Computed values

1. Cs1 Se2 U1 (space group R3̄m, #166): r²SCAN+rVV10 unit-cell volume (hexagonal axes, Z = 3) 403.4 Å³, volume per atom 33.62 Å³